With DFT-r2SCAN, we obtain for Ba4Au in Pm-3m, #221 a main component Vzz of the EFG tensor at Au of 0.00 ×10²¹ V/m².
Calculations on CaSnSe3 in R-3, #148 with r2SCAN+rVV10 yield a main component Vzz of the EFG tensor at Ca of 0.22 ×10²¹ V/m², a quadrupole asymmetry parameter for calcium of 0.00, an absolute value of eQV_zz/h at the calcium nucleus of 0.215 MHz, a position of the highest-frequency peak in the calcium NQR spectrum of 0.046 MHz, a main component Vzz of the EFG tensor at Sn of 0.09 ×10²¹ V/m² and a quadrupole asymmetry parameter for tin of 0.00.
Calculations on Y2ScPtGa3Ge2 in Amm2, #38 with DFT-r2SCAN yield a main component Vzz of the EFG tensor at Y of -0.77 ×10²¹ V/m², a main component Vzz of the EFG tensor at Sc of -0.86 ×10²¹ V/m², a quadrupole asymmetry parameter for scandium of 0.05, an absolute value of eQV_zz/h at the scandium nucleus of 4.60 MHz and a position of the highest-frequency peak in the scandium NQR spectrum of 0.985 MHz.
Calculations on Mg3InSn2 in Cmmm, #65 with DFT-r2SCAN yield a main component Vzz of the EFG tensor at In of -4.49 ×10²¹ V/m², a quadrupole asymmetry parameter for indium of 0.02, an absolute value of eQV_zz/h at the indium nucleus of 83.9 MHz, a position of the highest-frequency peak in the indium NQR spectrum of 14.0 MHz, a main component Vzz of the EFG tensor at Sn of -11.1 ×10²¹ V/m² and a quadrupole asymmetry parameter for tin of 0.02.
Calculations on KNaIn2Br6 in R3, #146 with r2SCAN+rVV10 yield a main component Vzz of the EFG tensor at K of 1.18 ×10²¹ V/m², a quadrupole asymmetry parameter for potassium of 0.00, an absolute value of eQV_zz/h at the potassium nucleus of 1.71 MHz, a position of the highest-frequency peak in the potassium NQR spectrum of 0.857 MHz, a main component Vzz of the EFG tensor at Na of 0.104 ×10²¹ V/m² and a quadrupole asymmetry parameter for sodium of 0.00.
With r2SCAN+rVV10, we obtain for CsSnSeS2 in P-1 a main component Vzz of the EFG tensor at Cs of 5.35 ×10²¹ V/m², a quadrupole asymmetry parameter for cesium of 0.12, an absolute value of eQV_zz/h at the cesium nucleus of 0.444 MHz, a position of the highest-frequency peak in the cesium NQR spectrum of 0.095 MHz, a main component Vzz of the EFG tensor at Sn of -6.89 ×10²¹ V/m² and a quadrupole asymmetry parameter for tin of 0.50.
Calculations on PbSnTeO6 in P-31c, #163 with DFT-r2SCAN yield a main component Vzz of the EFG tensor at Pb of -8.11 ×10²¹ V/m², a quadrupole asymmetry parameter for lead of 0.00, a main component Vzz of the EFG tensor at Sn of 6.21 ×10²¹ V/m², a quadrupole asymmetry parameter for tin of 0.00, a main component Vzz of the EFG tensor at Te of 3.25 ×10²¹ V/m² and a quadrupole asymmetry parameter for tellurium of 0.00.
With DFT-r2SCAN, we obtain for NiAuBi2 in P-3m1, #164 a main component Vzz of the EFG tensor at Ni of -2.98 ×10²¹ V/m², a quadrupole asymmetry parameter for nickel of 0.00, an absolute value of eQV_zz/h at the nickel nucleus of 11.7 MHz, a position of the highest-frequency peak in the nickel NQR spectrum of 5.84 MHz, a main component Vzz of the EFG tensor at Bi of 4.88 ×10²¹ V/m² and a quadrupole asymmetry parameter for bismuth of 0.00.
With r2SCAN+rVV10, we obtain for CrPHS in R3m, #160 a main component Vzz of the EFG tensor at Cr of -5.27 ×10²¹ V/m², a quadrupole asymmetry parameter for chromium of 0.00, an absolute value of eQV_zz/h at the chromium nucleus of 19.1 MHz, a position of the highest-frequency peak in the chromium NQR spectrum of 9.55 MHz, a main component Vzz of the EFG tensor at P of -0.33 ×10²¹ V/m² and a quadrupole asymmetry parameter for phosphorus of 0.00.
Calculations on Pt4ZnAl3 in I4/mmm, #139 with DFT-r2SCAN yield a main component Vzz of the EFG tensor at Zn of -2.07 ×10²¹ V/m², a quadrupole asymmetry parameter for zinc of 0.00, an absolute value of eQV_zz/h at the zinc nucleus of 6.11 MHz and a position of the highest-frequency peak in the zinc NQR spectrum of 1.83 MHz.
With DFT-r2SCAN, we obtain for Zn2InO2(PO4) in C2/c, #15 a main component Vzz of the EFG tensor at Zn of -7.07 ×10²¹ V/m², a quadrupole asymmetry parameter for zinc of 0.38, an absolute value of eQV_zz/h at the zinc nucleus of 20.9 MHz, a position of the highest-frequency peak in the zinc NQR spectrum of 6.09 MHz, a main component Vzz of the EFG tensor at In of 21.0 ×10²¹ V/m² and a quadrupole asymmetry parameter for indium of 0.97.
With DFT-r2SCAN, we obtain for Sc2ZrZn5 in I4/mmm a main component Vzz of the EFG tensor at Sc of -0.03 ×10²¹ V/m², a main component Vzz of the EFG tensor at Zr of -3.81 ×10²¹ V/m², a quadrupole asymmetry parameter for zirconium of 0.00, an absolute value of eQV_zz/h at the zirconium nucleus of 16.2 MHz and a position of the highest-frequency peak in the zirconium NQR spectrum of 4.86 MHz.
Calculations on LiTl2PaSe4 in P2/m, #10 with r2SCAN+rVV10 yield a main component Vzz of the EFG tensor at Li of 0.012 ×10²¹ V/m², a quadrupole asymmetry parameter for lithium of 0.98, an absolute value of eQV_zz/h at the lithium nucleus of 0.011 MHz, a position of the highest-frequency peak in the lithium NQR spectrum of 0.007 MHz, a main component Vzz of the EFG tensor at Pa of -21.0 ×10²¹ V/m² and a quadrupole asymmetry parameter for protactinium of 0.95.
Calculations on Tl(HF)2(AsF6) in C2/m, #12 with DFT-r2SCAN yield a main component Vzz of the EFG tensor at Tl of -5.15 ×10²¹ V/m², a quadrupole asymmetry parameter for thallium of 0.96, a main component Vzz of the EFG tensor at As of 2.36 ×10²¹ V/m², a quadrupole asymmetry parameter for arsenic of 0.53, an absolute value of eQV_zz/h at the arsenic nucleus of 17.7 MHz and a position of the highest-frequency peak in the arsenic NQR spectrum of 9.26 MHz.
Calculations on AuGaO2 in R-3m, #166 with DFT-r2SCAN yield a main component Vzz of the EFG tensor at Ga of 3.87 ×10²¹ V/m², a quadrupole asymmetry parameter for gallium of 0.00, an absolute value of eQV_zz/h at the gallium nucleus of 16.0 MHz, a position of the highest-frequency peak in the gallium NQR spectrum of 8.01 MHz, a main component Vzz of the EFG tensor at O of 4.31 ×10²¹ V/m² and a quadrupole asymmetry parameter for oxygen of 0.00.
With DFT-r2SCAN, we obtain for MgTi5Co6 in Immm, #71 a main component Vzz of the EFG tensor at Mg of -0.21 ×10²¹ V/m², a quadrupole asymmetry parameter for magnesium of 0.07, an absolute value of eQV_zz/h at the magnesium nucleus of 1.01 MHz and a position of the highest-frequency peak in the magnesium NQR spectrum of 0.302 MHz.
Calculations on Mg3Pd4Ag in R-3m, #166 with DFT-r2SCAN yield a main component Vzz of the EFG tensor at Ag of -0.66 ×10²¹ V/m² and a quadrupole asymmetry parameter for silver of 0.00.
Calculations on Ca2RhGa7 in P-4m2, #115 with DFT-r2SCAN yield a main component Vzz of the EFG tensor at Ca of -0.93 ×10²¹ V/m², a quadrupole asymmetry parameter for calcium of 0.28, an absolute value of eQV_zz/h at the calcium nucleus of 0.918 MHz, a position of the highest-frequency peak in the calcium NQR spectrum of 0.195 MHz, a main component Vzz of the EFG tensor at Rh of -5.05 ×10²¹ V/m² and a quadrupole asymmetry parameter for rhodium of 0.00.
Calculations on CsMnS2 in C2/m, #12 with r2SCAN+rVV10 yield a main component Vzz of the EFG tensor at Cs of -5.31 ×10²¹ V/m², a quadrupole asymmetry parameter for cesium of 0.94, an absolute value of eQV_zz/h at the cesium nucleus of 0.440 MHz, a position of the highest-frequency peak in the cesium NQR spectrum of 0.085 MHz, a main component Vzz of the EFG tensor at Mn of 0.72 ×10²¹ V/m² and a quadrupole asymmetry parameter for manganese of 0.47.
With r2SCAN+rVV10, we obtain for C20H24N2O14Rb2 in P-1, #2 a main component Vzz of the EFG tensor at Rb of 3.54 ×10²¹ V/m², a quadrupole asymmetry parameter for rubidium of 0.61, an absolute value of eQV_zz/h at the rubidium nucleus of 11.4 MHz, a position of the highest-frequency peak in the rubidium NQR spectrum of 6.05 MHz, a main component Vzz of the EFG tensor at N of -6.63 ×10²¹ V/m² and a quadrupole asymmetry parameter for nitrogen of 0.01.
Calculations on La2CuTe4 in P2_1/m, #11 with r2SCAN+rVV10 yield a main component Vzz of the EFG tensor at Cu of 2.68 ×10²¹ V/m², a quadrupole asymmetry parameter for copper of 0.68, an absolute value of eQV_zz/h at the copper nucleus of 14.2 MHz and a position of the highest-frequency peak in the copper NQR spectrum of 7.65 MHz.
Calculations on YRh4Ge2 in Pnma with DFT-r2SCAN yield a main component Vzz of the EFG tensor at Y of 2.47 ×10²¹ V/m² and a quadrupole asymmetry parameter for yttrium of 0.50.
Calculations on titanium trisulphide in Cmcm, #63 with r2SCAN+rVV10 yield a main component Vzz of the EFG tensor at Ti of -0.157 ×10²¹ V/m², a quadrupole asymmetry parameter for titanium of 0.17, an absolute value of eQV_zz/h at the titanium nucleus of 0.935 MHz and a position of the highest-frequency peak in the titanium NQR spectrum of 0.200 MHz.
Calculations on YMn2Ge2 in I4/mmm with DFT-r2SCAN yield a main component Vzz of the EFG tensor at Ge of 9.17 ×10²¹ V/m², a quadrupole asymmetry parameter for germanium of 0.00, an absolute value of eQV_zz/h at the germanium nucleus of 43.4 MHz and a position of the highest-frequency peak in the germanium NQR spectrum of 7.24 MHz.
With DFT-r2SCAN, we obtain for La2ScPd3Sn4 in P-4m2, #115 a main component Vzz of the EFG tensor at La of 7.04 ×10²¹ V/m², a quadrupole asymmetry parameter for lanthanum of 0.49, an absolute value of eQV_zz/h at the lanthanum nucleus of 35.1 MHz, a position of the highest-frequency peak in the lanthanum NQR spectrum of 7.33 MHz, a main component Vzz of the EFG tensor at Sc of -0.70 ×10²¹ V/m² and a quadrupole asymmetry parameter for scandium of 0.00.
With DFT-r2SCAN, we obtain for orthorhombic perovskite LaTmO3 a main component Vzz of the EFG tensor at La of -15.1 ×10²¹ V/m², a quadrupole asymmetry parameter for lanthanum of 0.45, an absolute value of eQV_zz/h at the lanthanum nucleus of 75.0 MHz and a position of the highest-frequency peak in the lanthanum NQR spectrum of 15.7 MHz.
With r2SCAN+U, we obtain for FeNbO3F in P2_1/m, #11 a main component Vzz of the EFG tensor at F of -5.41 ×10²¹ V/m² and a quadrupole asymmetry parameter for fluorine of 0.63.
Calculations on Ba2ZnAl5 in Cmcm, #63 with DFT-r2SCAN yield a main component Vzz of the EFG tensor at Zn of 5.78 ×10²¹ V/m², a quadrupole asymmetry parameter for zinc of 0.06, an absolute value of eQV_zz/h at the zinc nucleus of 17.1 MHz and a position of the highest-frequency peak in the zinc NQR spectrum of 5.11 MHz.
With DFT-r2SCAN, we obtain for Lu(TeO3)Br in Pnma, #62 a main component Vzz of the EFG tensor at Br of 8.66 ×10²¹ V/m², a quadrupole asymmetry parameter for bromine of 0.20, an absolute value of eQV_zz/h at the bromine nucleus of 64.6 MHz and a position of the highest-frequency peak in the bromine NQR spectrum of 32.5 MHz.
With DFT-r2SCAN, we obtain for LiRh2Zn3 in Cmmm a main component Vzz of the EFG tensor at Li of 0.23 ×10²¹ V/m², a quadrupole asymmetry parameter for lithium of 0.12, an absolute value of eQV_zz/h at the lithium nucleus of 0.220 MHz, a position of the highest-frequency peak in the lithium NQR spectrum of 0.110 MHz, a main component Vzz of the EFG tensor at Rh of -3.21 ×10²¹ V/m² and a quadrupole asymmetry parameter for rhodium of 0.14.
Calculations on Ta3VRu2 in Cmmm, #65 with DFT-r2SCAN yield a main component Vzz of the EFG tensor at V of 1.43 ×10²¹ V/m², a quadrupole asymmetry parameter for vanadium of 0.00, an absolute value of eQV_zz/h at the vanadium nucleus of 1.79 MHz and a position of the highest-frequency peak in the vanadium NQR spectrum of 0.385 MHz.
With r2SCAN+rVV10, we obtain for C34H28S2 in P-1, #2 a main component Vzz of the EFG tensor at S of 16.8 ×10²¹ V/m², a quadrupole asymmetry parameter for sulfur of 0.65, an absolute value of eQV_zz/h at the sulfur nucleus of 28.3 MHz and a position of the highest-frequency peak in the sulfur NQR spectrum of 15.1 MHz.